B1 YTe by r²SCAN+rVV10 => magnetic moment per formula unit 0.00 μB
Ti₄MoNi₃ (Im3̄m) by DFT-r2SCAN (remark: the magnetic order is undecided) => total spin moment per formula unit 1.33 μB
LiCe₂RuO₆ (C2/m) by DFT-r2SCAN (remark: another spin order may be lower) => total spin moment 1.00 μB per formula unit
Sc₁₁Ge₁₀ (I4/mmm) by DFT-r2SCAN => total spin moment per formula unit 0.00 μB